Simulation summary

Nb2TaGa2S6 [R32, rhombohedral] | r2SCAN+rVV10 | real part of the dielectric constant at a wavelength of 633 nm 16 | imaginary part of the dielectric constant at a wavelength of 633 nm 5.4
TaNb5Pt2 [P-4m2] | r2SCAN | real part of the dielectric constant at a wavelength of 633 nm -4.9 | imaginary part of the dielectric constant at a wavelength of 633 nm 35
BiHf2Sc2Sb [I4mm, tetragonal] | r2SCAN | real part of the dielectric constant at a wavelength of 633 nm 1.3 | imaginary part of the dielectric constant at a wavelength of 633 nm 15
Cu4HfSc3 [R-3m, rhombohedral] | r2SCAN | real part of the dielectric constant at a wavelength of 633 nm -1.7 | imaginary part of the dielectric constant at a wavelength of 633 nm 8.8
NbWRh6 [P-6m2] | r2SCAN | real part of the dielectric constant at a wavelength of 633 nm 18 | imaginary part of the dielectric constant at a wavelength of 633 nm 43
CoGe2 [Cmce, orthorhombic] | r2SCAN | real part of the dielectric constant at a wavelength of 633 nm 9.5 | imaginary part of the dielectric constant at a wavelength of 633 nm 14
Hf2AlSn3 [Amm2] | r2SCAN | real part of the dielectric constant at a wavelength of 633 nm 8.8 | imaginary part of the dielectric constant at a wavelength of 633 nm 25
Zn2Sr3 [P4/mbm, tetragonal] | r2SCAN | real part of the dielectric constant at a wavelength of 633 nm -9.8 | imaginary part of the dielectric constant at a wavelength of 633 nm 7.7
Ti3GeO [Cmcm, orthorhombic] | r2SCAN | real part of the dielectric constant at a wavelength of 633 nm -1.0 | imaginary part of the dielectric constant at a wavelength of 633 nm 21
Ru2SrSi2 [Fddd, orthorhombic] | r2SCAN | real part of the dielectric constant at a wavelength of 633 nm 5.1 | imaginary part of the dielectric constant at a wavelength of 633 nm 15
Ga3Ir4TaCa2 [P-4m2, tetragonal] | r2SCAN | real part of the dielectric constant at a wavelength of 633 nm -3.9 | imaginary part of the dielectric constant at a wavelength of 633 nm 22
V6P2N [C2/m, monoclinic] | r2SCAN | real part of the dielectric constant at a wavelength of 633 nm -1.0 | imaginary part of the dielectric constant at a wavelength of 633 nm 26
Pd4B [C2/c, monoclinic] | r2SCAN | real part of the dielectric constant at a wavelength of 633 nm -7.8 | imaginary part of the dielectric constant at a wavelength of 633 nm 16
Ga4CuPt3Sr2 [P-4m2, tetragonal] | r2SCAN | real part of the dielectric constant at a wavelength of 633 nm -10 | imaginary part of the dielectric constant at a wavelength of 633 nm 14
PdIr5Zr6 [P2/m, monoclinic] | r2SCAN | real part of the dielectric constant at a wavelength of 633 nm -5.5 | imaginary part of the dielectric constant at a wavelength of 633 nm 14
HfSc2YAs4 [P2/m, monoclinic] | r2SCAN | real part of the dielectric constant at a wavelength of 633 nm 9.6 | imaginary part of the dielectric constant at a wavelength of 633 nm 9.7
GaZn4Pd3Sr2 [P-4m2, tetragonal] | r2SCAN | real part of the dielectric constant at a wavelength of 633 nm -16 | imaginary part of the dielectric constant at a wavelength of 633 nm 15
PbRhCeH2 [P63/mmc, hexagonal] | r2SCAN | real part of the dielectric constant at a wavelength of 633 nm 3.0 | imaginary part of the dielectric constant at a wavelength of 633 nm 7.6
Pt3Pd6Ca2Sr [R-3m, rhombohedral] | r2SCAN | real part of the dielectric constant at a wavelength of 633 nm -7.7 | imaginary part of the dielectric constant at a wavelength of 633 nm 21
CuNi4Fe [Pmmm, orthorhombic] | r2SCAN | real part of the dielectric constant at a wavelength of 633 nm -10 | imaginary part of the dielectric constant at a wavelength of 633 nm 25
AlZn2La3 [P-3m1, trigonal] | r2SCAN | real part of the dielectric constant at a wavelength of 633 nm -3.3 | imaginary part of the dielectric constant at a wavelength of 633 nm 22
AuCoZr2 [P4/mmm, tetragonal] | r2SCAN | real part of the dielectric constant at a wavelength of 633 nm -0.94 | imaginary part of the dielectric constant at a wavelength of 633 nm 14
Zr2TiNi [P4mm] | r2SCAN | real part of the dielectric constant at a wavelength of 633 nm -10 | imaginary part of the dielectric constant at a wavelength of 633 nm 24
Y3Te4 [I4/mmm, tetragonal] | r2SCAN+rVV10 | real part of the dielectric constant at a wavelength of 633 nm 9.3 | imaginary part of the dielectric constant at a wavelength of 633 nm 5.3
TiIrP [P21/m] | r2SCAN | real part of the dielectric constant at a wavelength of 633 nm 8.9 | imaginary part of the dielectric constant at a wavelength of 633 nm 26
FeRh2Si [I4/mmm, tetragonal] | r2SCAN | real part of the dielectric constant at a wavelength of 633 nm 9.8 | imaginary part of the dielectric constant at a wavelength of 633 nm 19
LaYZnIn [F-43m] | r2SCAN | real part of the dielectric constant at a wavelength of 633 nm 0.28 | imaginary part of the dielectric constant at a wavelength of 633 nm 24
Al11Ga3 [Immm, orthorhombic] | r2SCAN | real part of the dielectric constant at a wavelength of 633 nm -45 | imaginary part of the dielectric constant at a wavelength of 633 nm 33
Pd2NiHf [P4/mmm, tetragonal] | r2SCAN | real part of the dielectric constant at a wavelength of 633 nm 28 | imaginary part of the dielectric constant at a wavelength of 633 nm 49
Nb10Ge6B [P-31m, trigonal] | r2SCAN | real part of the dielectric constant at a wavelength of 633 nm -1.2 | imaginary part of the dielectric constant at a wavelength of 633 nm 24
Y4SiSbSe2 [P2/m, monoclinic] | r2SCAN+rVV10 | real part of the dielectric constant at a wavelength of 633 nm 6.6 | imaginary part of the dielectric constant at a wavelength of 633 nm 9.8
ZnIrNi2 [Cmmm, orthorhombic] | r2SCAN | real part of the dielectric constant at a wavelength of 633 nm -12 | imaginary part of the dielectric constant at a wavelength of 633 nm 21